Calculated properties

Q: What does r2SCAN give for a (001)-oriented La2Au4GeSi3 surface [P-4m2, #115] (half a plane of Au termination above Si)?
A: The work function is 4.6 eV.

Task: estimate the r2SCAN result for Ca2Mg5Si8O22(OH)2 [C2/m].
Answer: ω_max 3839 cm-1, phonon band centre 551 cm-1, Debye temperature from the mean phonon frequency 1056 K, largest gap in the vibrational density of states (VDOS) 2676 cm-1, E_ZPE 102.4 meV per atom and specific heat at constant volume at 298 K 0.799 J/(g K)

Q: What does PBE0 give for Zr15TaO32 [P1, #1]?
A: The computed band gap is 1.9 eV.

Task: estimate the PBEsol result for Mo2Ir [P-6m2, #187] (remark: without LO-TO splitting).
Answer: highest phonon wavenumber at q = 0 (without LO–TO splitting) 264 cm-1

Task: estimate the HSE06 result for Ag2Cd2P3S9 [C2, #5].
Answer: volume per atom 24 Å³ per atom

Task: estimate the r²SCAN and r²SCAN+rVV10 result for Li3VO4·8H2O [P1, #1] (remark: signs depend on the cell's orientation).
Answer: r32 (electronic contribution) -0.71 pm/V, r43 (electronic contribution) -0.69 pm/V, r11 (electronic contribution) -0.65 pm/V, r22 (electronic contribution) 0.67 pm/V, r62 (electronic contribution) 0.49 pm/V and r21 (electronic contribution) 0.49 pm/V

Q: What does r2SCAN give for Mg6Sn2Ge [Immm, #71]?
A: The RMS atomic displacement (Mg, a axis, 298 K) is 0.111 angstrom, the square root of the b-axis mean-square displacement of Mg at 298 K is 0.110 angstrom, the root-mean-square displacement of magnesium along the c axis at 298 K is 0.108 angstrom, the RMS atomic displacement (Sn, a axis, 298 K) is 0.096 angstrom, the square root of the b-axis mean-square displacement of Sn at 298 K is 0.092 angstrom and the root-mean-square displacement of tin along the c axis at 298 K is 0.090 angstrom.

Task: estimate the r2SCAN result for InGa3O6 [Cm].
Answer: K/μ 1.79, P-wave velocity V_P 5.39 km/s, transverse acoustic velocity 3.05 km/s, average sound speed v_avg 3.40 km/s, Debye temperature 446 K and minimum lattice thermal conductivity 1.2 W/m·K

Q: What does r2SCAN give for MgIr2Al2 [P4/mbm, #127]?
A: The color coordinate L* is 78, the a* coordinate in CIELAB color space is -2, the b* value is 1 and the C* is 2.

Task: estimate the HSE06 result for the N-vacancy pair (N_S–V_S) in 2H-WS2 [P63/mmc, #194].
Answer: defect magnetic moment μ in the q = +1 state 0 Bohr magnetons, defect magnetic moment μ in the q = 0 state 1 Bohr magnetons and defect magnetic moment μ in the q = -1 state 0 Bohr magnetons

Task: estimate the r2SCAN result for MoMn2Pt9 [P4/mmm, #123].
Answer: electric field gradient V_zz at Mn 0.48 ×10²¹ V/m², electric field gradient asymmetry η at the manganese nucleus 0.00, modulus of the manganese nuclear quadrupole coupling e²Qq/h 3.85 MHz and highest nuclear quadrupole resonance frequency of manganese 1.15 MHz

Q: What does r2SCAN give for RhAgZn2 [P4/mmm, #123]?
A: The modulus of the zinc nuclear quadrupole coupling e²Qq/h is 3.04 MHz and the highest nuclear quadrupole resonance frequency of zinc is 0.911 MHz.

Task: estimate the r2SCAN result for ZrTi2C [Cmmm, #65].
Answer: e-ph coupling constant 0.400 and electron mean free path at 300 K 4.238 nm

Q: What does r²SCAN+rVV10 give for CsEuBrCl2 [P4/mbm, #127]?
A: The net magnetic moment μ is 1.4 μB/atom.

Task: estimate the r2SCAN result for La2Pt6SiB [I4mm].
Answer: bulk modulus K 162 GPa

Task: estimate the r²SCAN + spin-orbit coupling result for Tb2O2Te [I4/mmm, #139].
Answer: undoped electrical conductivity over relaxation time along the a axis at 900 K 0.0040 ×10¹⁸ per Ω m s and intrinsic c-axis conductivity per unit relaxation time (σ_c/τ) at T = 900 K 0.00019 ×10¹⁸ per Ω m s